OsI₂F₄ (C2/m) by r²SCAN -> total spin moment 2.00 μB per formula unit
Rb₂Ac₂ZnTe₅ (Cmcm) by r2SCAN+rVV10 -> total spin moment 0.00 μB per formula unit